- BaTeSe (Cc, monoclinic): r2SCAN+rVV10 phonon free energy at 50 K 15 meV/atom, phonon free energy at 100 K 6 meV/atom, phonon free energy at 200 K -27 meV/atom, phonon free energy at 298 K -72 meV/atom, phonon free energy at 600 K -255 meV/atom, phonon free energy at 1000 K -558 meV/atom
- hafnium zirconium platinum antimonide HfZr2Pt4Sb4 (I-42m, tetragonal): r²SCAN phonon free energy at 50 K 26 meV/atom, phonon free energy at 100 K 21 meV/atom, phonon free energy at 200 K -1 meV/atom, phonon free energy at 298 K -34 meV/atom, phonon free energy at 600 K -180 meV/atom, phonon free energy at 1000 K -433 meV/atom
- BaSnOTe (Pnma, orthorhombic): r2SCAN+rVV10 phonon free energy at 50 K 28 meV/atom, phonon free energy at 100 K 21 meV/atom, phonon free energy at 200 K -5 meV/atom, phonon free energy at 298 K -41 meV/atom, phonon free energy at 600 K -196 meV/atom, phonon free energy at 1000 K -461 meV/atom
- CsRbSnTeS2 (C2/m, monoclinic): r2SCAN+rVV10 phonon free energy at 50 K 21 meV/atom, phonon free energy at 100 K 12 meV/atom, phonon free energy at 200 K -19 meV/atom, phonon free energy at 298 K -62 meV/atom, phonon free energy at 600 K -236 meV/atom, phonon free energy at 1000 K -527 meV/atom
- lanthanum molybdenum oxide La3MoO7 (P2_12_12_1, orthorhombic): r2SCAN+U phonon free energy at 50 K 55 meV/atom, phonon free energy at 100 K 53 meV/atom, phonon free energy at 200 K 41 meV/atom, phonon free energy at 298 K 21 meV/atom, phonon free energy at 600 K -79 meV/atom, phonon free energy at 1000 K -268 meV/atom
- Na2Fe2OSe2 (I4/mmm, tetragonal): r²SCAN phonon free energy at 50 K 33 meV/atom, phonon free energy at 100 K 29 meV/atom, phonon free energy at 200 K 11 meV/atom, phonon free energy at 298 K -18 meV/atom, phonon free energy at 600 K -148 meV/atom, phonon free energy at 1000 K -381 meV/atom
- Zn2MoO4(TeO3) (P21): r²SCAN phonon free energy at 50 K 65 meV/atom, phonon free energy at 100 K 62 meV/atom, phonon free energy at 200 K 49 meV/atom, phonon free energy at 298 K 29 meV/atom, phonon free energy at 600 K -69 meV/atom, phonon free energy at 1000 K -255 meV/atom
- Mg2OSe (Pmmn, orthorhombic): r²SCAN phonon free energy at 50 K 52 meV/atom, phonon free energy at 100 K 50 meV/atom, phonon free energy at 200 K 39 meV/atom, phonon free energy at 298 K 19 meV/atom, phonon free energy at 600 K -81 meV/atom, phonon free energy at 1000 K -272 meV/atom
- Mg2Co3O8 (P63mc): r2SCAN+U phonon free energy at 50 K 83 meV/atom, phonon free energy at 100 K 82 meV/atom, phonon free energy at 200 K 78 meV/atom, phonon free energy at 298 K 68 meV/atom, phonon free energy at 600 K 3 meV/atom, phonon free energy at 1000 K -136 meV/atom
- platinum chromium oxide PtCr2O6 (Pnnm, orthorhombic): r2SCAN+U phonon free energy at 50 K 77 meV/atom, phonon free energy at 100 K 76 meV/atom, phonon free energy at 200 K 70 meV/atom, phonon free energy at 298 K 58 meV/atom, phonon free energy at 600 K -13 meV/atom, phonon free energy at 1000 K -161 meV/atom
- CaY2Se4 (Imma): r2SCAN+rVV10 phonon free energy at 50 K 26 meV/atom, phonon free energy at 100 K 22 meV/atom, phonon free energy at 200 K 1 meV/atom, phonon free energy at 298 K -32 meV/atom, phonon free energy at 600 K -175 meV/atom, phonon free energy at 1000 K -425 meV/atom
- Cu(AsF6)F (Imma, orthorhombic): r²SCAN phonon free energy at 50 K 60 meV/atom, phonon free energy at 100 K 57 meV/atom, phonon free energy at 200 K 44 meV/atom, phonon free energy at 298 K 23 meV/atom, phonon free energy at 600 K -78 meV/atom, phonon free energy at 1000 K -268 meV/atom
- PdV2O6 (C2/c): r²SCAN phonon free energy at 50 K 74 meV/atom, phonon free energy at 100 K 72 meV/atom, phonon free energy at 200 K 61 meV/atom, phonon free energy at 298 K 44 meV/atom, phonon free energy at 600 K -44 meV/atom, phonon free energy at 1000 K -214 meV/atom
- Ti2Bi intermetallic (I4/mmm, tetragonal): r²SCAN phonon free energy at 50 K 28 meV/atom, phonon free energy at 100 K 23 meV/atom, phonon free energy at 298 K -30 meV/atom, phonon free energy at 600 K -171 meV/atom, phonon free energy at 1000 K -418 meV/atom
- Rb2SiS3 (C2/m, monoclinic): r2SCAN+rVV10 phonon free energy at 50 K 36 meV/atom, phonon free energy at 100 K 31 meV/atom, phonon free energy at 200 K 8 meV/atom, phonon free energy at 298 K -24 meV/atom, phonon free energy at 600 K -165 meV/atom, phonon free energy at 1000 K -409 meV/atom
- delafossite CuScO2 (R-3m, rhombohedral): r²SCAN phonon free energy at 50 K 62 meV/atom, phonon free energy at 100 K 60 meV/atom, phonon free energy at 200 K 49 meV/atom, phonon free energy at 298 K 30 meV/atom, phonon free energy at 600 K -63 meV/atom, phonon free energy at 1000 K -244 meV/atom